BaGa2Sb2 (Pnma) / r2SCAN + spin-orbit coupling / spin splitting of the valence band 0.00 meV / linear spin-splitting coefficient for holes 0.00 eV Å / conduction band spin-splitting energy 0.00 meV / conduction band spin splitting parameter α_c 0.00 eV Å
KLi2I3 (P-4m2) / r2SCAN + spin-orbit coupling / spin splitting of the valence band 8 meV / linear spin-splitting coefficient for holes 0.19 eV Å / conduction band spin-splitting energy 0.00 meV
Li2CuTaSe4 (P-42m) / r2SCAN + spin-orbit coupling / spin splitting of the valence band 0.00 meV / conduction band spin-splitting energy 11 meV / conduction band spin splitting parameter α_c 0.25 eV Å
scheelite-type SrZnF4 / r2SCAN + spin-orbit coupling / spin splitting of the valence band 0.00 meV / linear spin-splitting coefficient for holes 0.00 eV Å / conduction band spin-splitting energy 0.00 meV / conduction band spin splitting parameter α_c 0.00 eV Å
Sr2GaNbO6 (I4/m) / r2SCAN + spin-orbit coupling / spin splitting of the valence band 0.00 meV / linear spin-splitting coefficient for holes 0.00 eV Å / conduction-band spin-orbit splitting Δ_SO 0.10 eV / conduction band spin-splitting energy 0.00 meV / conduction band spin splitting parameter α_c 0.00 eV Å
Sr5In2P6 (Pbam) / r2SCAN + spin-orbit coupling / spin splitting of the valence band 0.00 meV / linear spin-splitting coefficient for holes 0.00 eV Å / conduction band spin-splitting energy 0.00 meV / conduction band spin splitting parameter α_c 0.00 eV Å
Mg4NCl5 (C2/m) / r2SCAN + spin-orbit coupling / spin splitting of the valence band 0.00 meV / linear spin-splitting coefficient for holes 0.00 eV Å / conduction band spin-splitting energy 0.00 meV / conduction band spin splitting parameter α_c 0.00 eV Å
CaBr2·H2O (Pnma) / r2SCAN + spin-orbit coupling / spin splitting of the valence band 0.00 meV / linear spin-splitting coefficient for holes 0.00 eV Å / conduction band spin-splitting energy 0.00 meV / conduction band spin splitting parameter α_c 0.00 eV Å
Cs2Rb2CdP2 (R-3m) / r2SCAN + spin-orbit coupling / spin splitting of the valence band 0.00 meV / linear spin-splitting coefficient for holes 0.00 eV Å / conduction band spin-splitting energy 0.00 meV / conduction band spin splitting parameter α_c 0.00 eV Å
Sr2SnS4 (Ama2) / r2SCAN + spin-orbit coupling / spin splitting of the valence band 0.00 meV / conduction band spin-splitting energy 0.00 meV
AgZr2F11 (Ibam) / r2SCAN + spin-orbit coupling / spin splitting of the valence band 0.00 meV / linear spin-splitting coefficient for holes 0.00 eV Å / conduction band spin-splitting energy 0.00 meV / conduction band spin splitting parameter α_c 0.00 eV Å
Cs2KCdF5 (Immm) / r2SCAN + spin-orbit coupling / spin splitting of the valence band 0.00 meV / linear spin-splitting coefficient for holes 0.00 eV Å / conduction band spin-splitting energy 0.00 meV / conduction band spin splitting parameter α_c 0.00 eV Å